Compound  Space group  Method  Result
TlOBr  Pmmn  r²SCAN+rVV10  convex hull distance ΔE$_{hull}$ 0.0 meV per atom; cohesive energy (E$_{coh}$) 2.96 eV/atom; calculated density 7.27 g cm⁻³; formation energy with SOC -0.701 eV/atom
trigonal Cs$_3$TlNp$_2$O$_9$  P$\bar{3}$m1  r²SCAN  convex hull distance ΔE$_{hull}$ 119 meV per atom; cohesive energy (E$_{coh}$) 4.88 eV/atom; calculated density 7.20 g cm⁻³; formation energy with SOC -2.348 eV/atom
monoclinic CuBeGaSe$_3$  Cm  r²SCAN  convex hull distance ΔE$_{hull}$ 27 meV per atom; cohesive energy (E$_{coh}$) 3.69 eV/atom; calculated density 5.20 g cm⁻³
monoclinic CaPdF$_5$  C2/c  r²SCAN  convex hull distance ΔE$_{hull}$ 23 meV per atom; cohesive energy (E$_{coh}$) 4.15 eV/atom; calculated density 3.72 g cm⁻³